YCu4Zn [F-43m] / DFT (r2SCAN) / interband imaginary permittivity ε″ at 3 eV 11 / interband imaginary permittivity ε″ at 5 eV 6.2
AlCaF5(10-4) surface [P2_1/c], 2 F termination above CaAlF, from the bulk band edges / DFT (r2SCAN) / valence band maximum below the vacuum level 8.76 eV
AuF6Ir [P-1] / r2SCAN+rVV10 / average spin moment m_s per Au site including the moments it induces 1 μB / average spin moment m_s per Ir site including the moments it induces 1 μB
Ag3FTe [R3] / DFT (r2SCAN) / softest optical mode frequency at q = 0 (negative if unstable) 54.54 cm-1
AgTaF6(102) deposited on KLaTe2(11-20) / r2SCAN+rVV10 with HSE06 band edges / hole barrier from AgTaF6 into KLaTe2 -2.92 eV / electron barrier from KLaTe2 into AgTaF6 0.32 eV
H6LuNaRu [F-43m] / DFT (r2SCAN) / cell volume per atom 9.1 Å3/atom
BN [Fmm2], applied [100]–[010] shear of +1.5% / GFN1-xTB (tight binding) (remark: doubtful) / hole effective mass (harmonic mean over directions) 1.359 m_0
PdSr8 [Fm-3m] / DFT-PBEsol / fully quasi-harmonic average linear thermal expansivity at 300 K using the PBEsol functional 20.2 ppm/K / fraction of the positive contribution to thermal expansion canceled by modes with negative Grüneisen parameters at 300 K (PBEsol) 0.00 %
Ba3V2O8 [R-3m], Pm on Ba's site, site 6c at 0 0 0.21 / r2SCAN with HSE06 band edges / ZPL for capture of a valence-band hole (initial charge state 0) 4.49 eV / relaxation energy for hole capture in charge state 0 1.22 eV / mean phonon energy of the q → q + 1 hole-capture transition with q = 0 71 meV / peak emission energy E_em for hole capture at charge 0 (if radiative) 3.27 eV / photoluminescence linewidth at 300 K for recombination of a valence-band hole with the defect in charge state 0 0.74 eV
K2LiNaO2 [Ibam] / r2SCAN shifted to the HSE06 gap / a-axis refractive index at 589 nm 1.72 / b-axis refractive index at 589 nm 1.73 / n (E ∥ c, λ = 589 nm) 1.70
Cd4HgS5 [R3m], Mg interstitial / r2SCAN+rVV10 (remark: with one Hg atom pushed out of its site, with the framework broken) / binding energy (BE) of one additional Mg atom 0.77 eV
As2Ba2Cr3O2 [I4/mmm], neutral vacant Cr site, Wyckoff 2a, (x, y, z) = (0, 0, 0), Cr-rich chemical potentials / DFT (r2SCAN) / energy of formation with atoms fixed at their unrelaxed positions 3.88 eV / ΔM_tot 5 μB